Computed values

formula & space group & system & functional & remark & result \\
\hline
wurtzite aluminum nitride & - & complex of aluminum-site zirconium and aluminum-site zirconium & DFT-HSE06 & - & binding energy of the complex (> 0 is attractive) for Zr_Al⁺ + Zr_Al⁺ → (Zr_Al-Zr_Al)²⁺ -0.55 eV; binding energy of the complex (> 0 is attractive) for Zr_Al⁰ + Zr_Al⁺ → (Zr_Al-Zr_Al)⁺ 0.58 eV; binding energy of the complex (> 0 is attractive) for Zr_Al⁰ + Zr_Al⁰ → (Zr_Al-Zr_Al)⁰ 1.12 eV; binding energy of the complex (> 0 is attractive) for Zr_Al⁻ + Zr_Al⁰ → (Zr_Al-Zr_Al)⁻ 1.59 eV; binding energy of the complex (> 0 is attractive) for Zr_Al⁻ + Zr_Al⁻ → (Zr_Al-Zr_Al)²⁻ 1.34 eV \\
monoclinic gallium oxide & - & complex of gallium-site beryllium and a gallium-site vacancy & DFT-r2SCAN & Be_Ga–v_Ga can rearrange into a lower defect; v_Ga can rearrange into a lower defect & binding energy of the complex (> 0 is attractive) for Be_Ga⁻ + V_Ga⁻ → (Be_Ga-V_Ga)²⁻ -0.11 eV \\
ordered Hf₀.₅Zr₀.₅O₂ & Pc & complex of hafnium-site aluminum and hafnium-site strontium, chemically ordered alloy & PBE0 & - & binding energy of the complex (> 0 is attractive) for Al_Hf⁻ + Sr_Hf²⁻ → (Al_Hf-Sr_Hf)³⁻ 0.12 eV \\
wurtzite zinc oxide & P6₃mc & complex of oxygen-site nitrogen and a zinc-site vacancy & DFT-r2SCAN & N_O–v_Zn(+3) can rearrange into a lower defect; N_O–v_Zn can rearrange into a lower defect; the host may rearrange around N_O(+3) & binding energy of the complex (> 0 is attractive) for N_O³⁺ + V_Zn⁰ → (N_O-V_Zn)³⁺ 4.15 eV \\